| crystal | space group | functional | result |
|---|---|---|---|
| tetragonal LaRh2PtB | P4/mmm | r2SCAN meta-GGA | B quadrupolar asymmetry parameter η_Q 0.00 |
| tetragonal YbPt2Si2 | I4/mmm | r2SCAN meta-GGA | Si quadrupolar asymmetry parameter η_Q 0.00 |